According to r²SCAN+rVV10, I-42d CuGaS2(110) on Pnma YAlO3(100) has an interface separation energy of 1.34 J m-2, a minimum distance across the interface d_min of 1.91 Å and an interfacial dipole of 1.25 eV. At the r²SCAN+rVV10 level, hcp Os (10-11)/rhombohedral KBrO3 (11-20) (remark: this method failed a lab check: work of separation) shows an interface separation energy of 3.66 J m-2. At the r²SCAN+rVV10 level, trigonal MgBr2 (0001)/rhombohedral AgScO2 (01-12) shows an interface separation energy of 0.322 J m-2, a minimum distance across the interface d_min of 3.17 Å and an interfacial dipole of -0.374 eV. According to r²SCAN+rVV10, cubic SnTe (110)/cubic Si (110) has an interface separation energy of 1.33 J m-2, a minimum distance across the interface d_min of 2.57 Å and an interfacial dipole of -0.553 eV. According to r²SCAN+rVV10, fcc Pt (110)/cubic GaAs (110) (remark: this method failed a lab check: work of separation) has an interface separation energy of 2.86 J m-2. According to r²SCAN+rVV10, zinc-blende ZnTe (111)B/rhombohedral Al2O3 (0001), fit 2 has an interface separation energy of 1.08 J m-2, a minimum distance across the interface d_min of 1.99 Å and an interfacial dipole of 0.570 eV. At the r²SCAN+rVV10 level, ferroelectric orthorhombic ZrO2 (100)/orthorhombic SrCO3 (101) shows an interface separation energy of 1.11 J m-2, a minimum distance across the interface d_min of 2.29 Å and an interfacial dipole of 2.15 eV. At the r²SCAN+rVV10 level, tetragonal Sn (101)/D03 LaMg3 (111), fit 3 shows an interface separation energy of 2.19 J m-2, a minimum distance across the interface d_min of 2.95 Å and a contact potential difference Φ(film) − Φ(substrate) of 1.73 eV. According to r²SCAN+rVV10, cubic YB12 (100)/cubic SrO (100) (remark: this method failed a lab check: work of separation) has an interface separation energy of 1.84 J m-2. According to r²SCAN+rVV10, hexagonal Ba4Ta2O9 (0001)/spinel ZnCr2O4 (111) has an interface separation energy of 1.08 J m-2, a minimum distance across the interface d_min of 1.86 Å and an interfacial dipole of -4.22 eV. According to r²SCAN+rVV10, orthorhombic Mo2C (010)/rhombohedral InGaZnO4 (11-20) (remark: this method failed a lab check: work of separation) has an interface separation energy of 2.49 J m-2. According to r²SCAN+rVV10, C2/m CuAl(10-1) on R-3c Al2O3(0001) (remark: this method failed a lab check: work of separation) has an interface separation energy of 1.84 J m-2.